Pb2CaTeO6 (Fm-3m) / SevenNet-l3i5 (machine-learned potential) / cell volume (40 atoms) 589.5 Å³ / volume per atom 14.74 Å³
thallium chromium ruthenium oxide (TlCrRuO6) (P312) / r2SCAN / cell volume (Z = 1) 105.0 Å³
Lu3O6B (P21/m) / PBE / cell volume (Z = 2) 260.8 Å³ / volume per atom 13.04 Å³
MnC18N5H16O4 (P-1) / rVV10 / cell volume 416.6 Å³ / number of atoms in the cell 44
Fe-Sn compound Fe3Sn (Fm-3m) / PBEsol / cell volume (Z = 4) 208.4 Å³
Pt-Cu-Zn compound Pt2CuZn (I4/mmm) / WC / cell volume 109.1 Å³ / number of formula units Z 2
rubidium lithium aluminum chloride (Rb2LiAlCl6) (Fm-3m) / HSE06 / cell volume (Z = 4) 978.3 Å³
Eu-Ir-In compound EuIrIn (Pnma) / PBE+U / cell volume 283.8 Å³ / number of atoms in the cell 12 / volume per atom 23.65 Å³
chalcopyrite MgSiSb2 / HSE06 / cell volume 480.8 Å³ / number of formula units Z 4
hafnium zirconium selenide (HfZr3Se8) (R-3m) / r²SCAN+D3(BJ) / cell volume (hexagonal axes) 940.7 Å³ / number of atoms in the cell 36
Ti2SeS (P-6m2) / PBE / cell volume 64.37 Å³ / number of formula units Z 1
orthorhombic MgSiN2 (Pna21) / HSE06 / cell volume 168.8 Å³ / number of formula units Z 4 / volume per atom 10.55 Å³
barium rhodium oxide (Ba3RhO6) (C2/m) / optPBE-vdW (remark: not the ground state) / cell volume (Z = 2) 341.5 Å³
barium strontium oxide (BaSr5O6) (C2/m) / r2SCAN / cell volume (24 atoms) 428.4 Å³
Ge2SiC (P-6m2) / rev-vdW-DF2 / cell volume (4 atoms) 82.48 Å³ / volume per atom 20.62 Å³
SiGe (P3m1) / GFN1-xTB (tight binding) / cell volume (12 atoms) 276.7 Å³ / volume per atom 23.06 Å³
Nb-V-Al compound Nb2VAl3 (C2/m) / PET-OMat-S (machine-learned potential) / cell volume 193.0 Å³ / number of formula units Z 2
NaLi2SeCl (I4mm) / r2SCAN / cell volume 225.0 Å³ / number of atoms in the cell 10 / volume per atom 22.50 Å³
VAgZn6 (P4/mmm) / r2SCAN / cell volume (Z = 1) 114.4 Å³
Al2HgSe2Te2 (C2) / PBEsol / cell volume 399.9 Å³ / number of atoms in the cell 14
Mg8Pt4Pd2ZnIn (P2/m) / r2SCAN / cell volume 260.3 Å³ / number of atoms in the cell 16
lithium hafnium zirconium selenide (Li3Hf2ZrSe6) (P-31m) / PET-OMAD-S (machine-learned potential) / cell volume 230.3 Å³ / number of atoms in the cell 12
hafnium molybdenum tantalum silicide (HfMoTa2Si4) (Pmmm) / r2SCAN / cell volume 125.4 Å³ / number of atoms in the cell 8
potassium tin oxide (K2Sn2O5) (C2/m) / MACE-MPA-0 (machine-learned potential) / cell volume 342.5 Å³ / number of atoms in the cell 18
C4H6O2S2 (P-1) / rVV10 / cell volume 293.9 Å³ / number of atoms in the cell 28
barium lutetium sulfide (Ba3Lu2S6) (I4/mmm) / PET-OMAD-S (machine-learned potential) / cell volume (22 atoms) 620.5 Å³
EuLaP2O8 (I-4m2) / PBEsol / cell volume 315.0 Å³ / number of formula units Z 2
Ge2TeSe (R3m) / PBEsol / cell volume (hexagonal axes) 575.9 Å³ / number of atoms in the cell 24
InGaAlSbP4 (Pm) / LDA / cell volume 179.3 Å³ / number of atoms in the cell 8
W-Ru-Pt compound W2RuPt (Pmmm) / HSE06 / cell volume (4 atoms) 59.29 Å³
Ga4S3Te3 (Cm) / rVV10 / cell volume 525.3 Å³ / number of formula units Z 2 / volume per atom 26.26 Å³
magnesium mercury oxide (Mg4HgO5) (I4/m) / PBEsol / cell volume 210.3 Å³ / number of formula units Z 2